First-principles data

* Cs2AuAsCl6 [Fm-3m, no. 225]: PET-MAD-S 1.6 (machine-learned potential) unit-cell volume (Z = 4) 1130 Å³, volume per atom 28.26 Å³
* scandium titanium nitride ScTiN [P-6m2, no. 187]: HSE06 volume of the conventional unit cell (Z = 2) 82.56 Å³, volume per atom 13.76 Å³
* Sn3GeO8 [Cmmm, no. 65]: PBEsol volume of the unit cell 275.6 Å³, number of formula units Z 2
* CsRbSn2Bi2 [Cm]: PET-OMat-S+D3(BJ) (machine-learned potential) volume of the conventional unit cell (24 atoms) 1003 Å³
* Tm-Pt-Cd compound TmPt2Cd [Fm-3m, no. 225]: PBE volume of the conventional unit cell (Z = 4) 304.6 Å³, volume per atom 19.04 Å³
* Ca4AsSbO [I4mm, no. 107]: PBEsol volume of the conventional unit cell 331.4 Å³, number of atoms in the cell 14
* manganese boride MnB2 [Pmmn, no. 59]: r2SCAN conventional cell volume (Z = 2) 46.66 Å³
* Al3As2Sb [I-4m2, no. 119]: PBEsol volume of the unit cell (12 atoms) 299.4 Å³